First-principles data

crystal  space group  method  refractive index in the long-wavelength limit  ε_inf  RI at 589 nm  Δn (long-wavelength limit)  refractive-index anisotropy at 589 nm  Abbe value
C4H8Br4Si  P-421c  r²SCAN+rVV10 shifted to the HSE06 gap  1.74  3.03  1.77  0.004  0.004  41
K6MnS4  P63mc  r²SCAN+rVV10 shifted to the HSE06 gap  1.86  3.47  1.95  0.013  0.024  11
Cs2NaHoI6  I4/m, tetragonal  r²SCAN+rVV10 shifted to the HSE06 gap  1.90  3.61  1.96  0.005  0.005  21
K2AgLaCl6  P21/c, monoclinic  r²SCAN+rVV10 shifted to the HSE06 gap  1.71  2.94  1.74  0.011  0.012  40